Computed values

Ba₂Bi [R3̄m, No. 166]
functional: r2SCAN meta-GGA
net magnetic moment μ: 0.31 μB/atom

rock salt LiCl [Fm3̄m, No. 225], (110) in-plane biaxial strain of -3%
functional: DFT (PBEsol)
min. optical phonon freq. at Γ (imag. as negative): 213.7 cm-1

Ca₂N [R3̄m, No. 166]
functional: r2SCAN+SOC
calculated bandgap: 0.00 eV

three-coordinated vacancy in the polar phase of HfO₂ (Δμ(O) = −2.1 eV)
functional: r2SCAN (Freysoldt)
thermal trap depth of the first electron: 2.23 eV
relaxation energy (1st e⁻): 1.04 eV
optical ionization energy of the first trapped electron: 3.27 eV
E_B: 0.000 eV

SrLa₂Au₃Te₃ [P6̄2m, No. 189]
functional: DFT (PBE)
calculated bandgap: 0.00 eV

rock salt CaSe [Fm3̄m, No. 225], (001)-plane biaxial strain: +2.4%, cell clamped out of plane
functional: GW (G₀W₀@PBE)
calculated minimum direct energy gap: 4.517 eV
observed: unstrained CaSe (NaCl type, Fm-3m): smallest direct gap 4.9 eV (single crystal, 2 K, direct gap at X point)

ordered Mg₀.₅Zn₀.₅Se [R3̄m, No. 166], (0001) in-plane biaxial strain of -1%
functional: DFT (PBEsol)
out-of-plane strain normal to (0001): 0.677 %

Cs₄ZrSnBi₄ [I222, No. 23]
functional: HSE06 hybrid DFT
calculated bandgap: 0.60 eV